Simulation summary

| formula | symmetry | system | theory | cubic anharmonicity of the forces at classical thermal amplitudes as a percentage of the harmonic term | four-phonon share of heat-carrying phonon scattering in per cent | tunnelling contribution as a percentage of thermal conductivity |
|---|---|---|---|---|---|---|
| MnHfSe<sub>4</sub> | P2/m, monoclinic | at 300 K | r2SCAN+rVV10 | 19 | 6 | 2 |
| AgPt2Se3 | P-3m1 | at 600 K | r2SCAN meta-GGA | 25 | 32 | 18 |
| Zn2SnO4 | Cmmm | at 600 K | r2SCAN meta-GGA | 24 | 22 | 9 |
| ZnAl2S4 | I-4 | at 300 K | r2SCAN meta-GGA | 17 | 7 | 0.00 |
| GaSb-I | - | at 600 K | r2SCAN+rVV10 | 25 | 33 | 1 |
| BSe | R-3m, rhombohedral | at 300 K | r2SCAN+rVV10 | 12 | 3 | 0.00 |
| WMoF6 | R-3 | at 600 K | r2SCAN+U | 28 | 24 | 15 |
| SrGeIrO<sub>6</sub> | P-31c, trigonal | at 300 K | r2SCAN meta-GGA | 14 | 5 | 3 |
| K2BaTa2O7 | I4/mmm | at 300 K | r2SCAN meta-GGA | 15 | 11 | 6 |
| scacchite (MnCl2) | R-3m | at 300 K | r2SCAN+U+rVV10 | 22 | 10 | 3 |
| ordered ZnTe<sub>0.5</sub>Se<sub>0.5</sub> | P3m1, trigonal | at 300 K | r2SCAN+rVV10 | 22 | 18 | 0.00 |
| triclinic Li6CuB4O10 | P-1 | T = 300 K | r2SCAN meta-GGA | 15 | 27 | 16 |